DFT results

PBEsol run on ZrTiTa4Mo6 (C2/m), at 2.5 GPa finished: lowest q = 0 optical phonon frequency ν_opt (minus sign if imaginary) = 109.9 cm^-1